{"compound": "Cs10Sn4Te3", "space_group": "I-42m, #121", "method": "r²SCAN+rVV10", "modulus of rigidity [GPa]": 4, "elastic modulus [GPa]": 11}
{"compound": "Cu2MnSiS3Se", "space_group": "Cm, #8", "system": "at a pressure of 2.5 GPa", "method": "r2SCAN", "largest atomic spin magnetic moment [Bohr magnetons]": 4.317}
{"compound": "PaTcSiH2", "space_group": "Cmcm, #63", "method": "r2SCAN", "number of electrons in occupied 6d states per Pa atom": 3.1, "centre of gravity of the occupied Pa 6d states with respect to the Fermi energy [eV]": -4.47, "number of electrons in occupied 5f states per Pa atom": 1.8, "centre of gravity of the occupied Pa 5f states with respect to the Fermi energy [eV]": -1.63, "number of electrons in occupied 4d states per Tc atom": 6.2, "centre of gravity of the occupied Tc 4d states with respect to the Fermi energy [eV]": -2.61}
{"compound": "a-Al0.5Si0.5N1.17 on a Si substrate", "method": "dielectric-dependent PBE0", "remark": "a learned potential made the glass; this method failed its lab check", "theoretical band gap of the dielectric [eV]": 4.263}
{"compound": "Ti2VIn", "space_group": "P4/mmm", "method": "r²SCAN with spin–orbit coupling", "magnetic anisotropy constant K [MJ/m³]": -0.14}
{"compound": "Pt5GaP", "space_group": "P4/mmm, #123", "system": "Ag dopant on a Ga site (Ag_Ga), 1 in every 4 substituted", "method": "PBEsol", "DOS within ~0.4 eV of E_F [states/eV per atom]": 0.360}
{"compound": "CaCuO2", "space_group": "Cmcm", "method": "r²SCAN+U", "EFG tensor eigenvalue V_zz for Ca [×10²¹ V/m²]": -1.80, "EFG asymmetry parameter η at the Ca site": 0.16, "Ca quadrupolar coupling constant C_Q (absolute value) [MHz]": 1.78, "maximum calcium nuclear quadrupole resonance (NQR) frequency [MHz]": 0.381, "EFG tensor eigenvalue V_zz for Cu [×10²¹ V/m²]": -2.63, "EFG asymmetry parameter η at the Cu site": 0.63}
{"compound": "Zr3Ni6P5", "space_group": "Pmmn, #59", "method": "r2SCAN", "bare plasma frequency ω_pl [eV]": 2.69, "root-mean-square Fermi velocity [×10⁵ m/s]": 2.91, "product of electrical resistivity ρ and carrier mean free path λ [×10⁻¹⁶ Ω m²]": 21.2, "lowest plasma frequency ω_p [eV]": 2.10, "maximum plasma energy ħω_p [eV]": 3.46, "ρλ product along the best axis [×10⁻¹⁶ Ω m²]": 13.6}
{"compound": "ordered Mg0.8Zn0.2Se", "space_group": "R3m, #160", "method": "SevenNet-l3i5 (machine-learned potential)", "volume per atom [Å3/atom]": 26.4}
{"compound": "MnCrTi3(PO4)6", "space_group": "P1, #1", "method": "r²SCAN+U", "valence band effective density of states N_v at 300 K [per cm³]": 5.8e+20, "energy separation to the next valence band of the same spin [eV]": 0.01, "ΔE to VB top of opposite spin [eV]": 0.16}
{"compound": "Sr2Cu6Sb5", "space_group": "I4/mmm", "method": "r2SCAN", "Re(ε) at 633 nm": 8.0, "imaginary part of the dielectric function at 633 nm": 20}
{"compound": "Sc2Zr3Ru2", "space_group": "C2/m, #12", "system": "99Ru nuclear gamma resonance (NGR) spectrum", "method": "r2SCAN", "isomer shift at Ru nuclei with respect to a metallic Ru absorber [mm/s]": 0.23, "eQV_zz(Ru) [mm/s]": -0.33, "EFG tensor eigenvalue V_zz for Ru [×10²¹ V/m²]": -4.22, "EFG asymmetry parameter η at the Ru site": 0.67}